DFT results

compound & symmetry & method & remark & result \\
\hline
C1 F2 Ho2 & P-3m1 & r2SCAN+rVV10 & 4f moments left out & total magnetic moment per formula unit 0.00 μB \\
Ag1 Mn1 O3 Rb1 & Pna2$_1$ & r²SCAN & another spin order may be lower & net moment 3.0 μB/formula unit \\
F3 Ni5 O9 V2 & P1 & r2SCAN+rVV10 & the magnetic order is undecided & magnetic moment 3.00 μB per formula unit \\
Fe2 O6 Pt1 & Pnnm & r2SCAN+U & - & total spin moment 0.00 μB per formula unit \\